- NiRh2Ir3 (C2/c): r²SCAN net magnetic moment 0.23 μB per atom
- Ca<sub>2</sub>ScSbO<sub>6</sub> (P2<sub>1</sub>/c, no. 14), calcium on the scandium site (CaSc): r2SCAN with HSE06 band edges emission width at 300 K (electron capture at charge 0) 0.74 eV
- RbSbF6 (R-3): r²SCAN bulk modulus 18 GPa
- Mn<sub>4</sub>ZnSiC<sub>2</sub> (P-6m2, no. 187): r²SCAN resistivity times mean free path along worst axis 122 ×10⁻¹⁶ Ω m²
- Hg2GeSiAs4 (I-4): r²SCAN width of the hyperbolic range of photon energy 0.00 eV, chroma C* 7, lightness L* 70, redness a* 6, yellowness b* -3, share of sunlight that a flat surface absorbs 56 %
- Sr<sub>3</sub>Ga<sub>4</sub>O<sub>9</sub> (P-1, no. 2), lithium substituting for strontium (LiSr), 2i position, fractional coordinates 0.06, 0.05, 0.19: HSE06 emission width at 300 K (electron capture at charge 0) 0.69 eV
- Nb2WMo6 (C2/m): SevenNet-l3i5 (machine-learned potential) formation energy -0.08 eV per atom
- ZnVAs<sub>2</sub>O<sub>7</sub> (P2<sub>1</sub>/c, no. 14): r2SCAN+U electron mass (along b) 5.3 m_e, electron mass (at 7° from c) 12 m_e, electron mass (at 7° from the normal to the bc plane) 23 m_e
- CaMg<sub>2</sub>Ga<sub>2</sub>N<sub>4</sub> (Cm, no. 8), T = 300 K: r²SCAN lattice thermal conductivity 9.9 W/(m K), isotopically pure lattice thermal conductivity 10 W/(m K), lattice thermal conductivity in 100 nm grains 6.4 W/(m K), lattice thermal diffusivity 4.0 mm²/s, isochoric heat capacity 2.51 MJ/(m³ K), heat capacity weighted anharmonic linewidth percent of frequency 1.3
- Na<sub>2</sub>Cu(NO<sub>3</sub>)<sub>4</sub> (P2<sub>1</sub>/c, no. 14): r²SCAN bulk modulus 24 GPa
- CoO2 (C2/m): HSE06, on the structure from r2SCAN+U electronic permittivity in HSE06 9.19
- Y2NiPt (Pmc21): r²SCAN absorption of a small sphere in water (400 to 700 nm) 19 μm²/μm³, absorption of a small sphere in water (700 to 1350 nm) 5.4 μm²/μm³
- C2/m NbAs<sub>2</sub> (10-1)/Fm-3m SrS (100): r2SCAN+rVV10 (remark: this method failed a lab check: work of separation) work of separation 0.455 J/m²
- amorphous Zn<sub>0.72</sub>Ge<sub>0.28</sub>O<sub>1.28</sub>: r2SCAN+rVV10 (remark: a learned potential made the glass; this method failed its lab check; its conductivities tend to be low) Allen-Feldman thermal conductivity (100 K) 0.437 W/(m K), Allen-Feldman thermal conductivity (150 K) 0.548 W/(m K), Allen-Feldman thermal conductivity (200 K) 0.617 W/(m K), Allen-Feldman thermal conductivity (250 K) 0.663 W/(m K), Allen-Feldman thermal conductivity (400 K) 0.734 W/(m K), Allen-Feldman thermal conductivity (500 K) 0.756 W/(m K)
- TaFe<sub>4</sub>Ag (F-43m, no. 216): r2SCAN + spin-orbit coupling orbital moments (spins along a, Ta) -0.068 μB, orbital moments (spins along a, Fe) 0.060 μB, orbital moments (spins along a, Ag) -0.005 μB
- YMoC2 (Pnma), dilute Si solute: r²SCAN (remark: it replaces C) heat of solution at saturation 2.35 eV, change of volume 12.1 Å³ per solute atom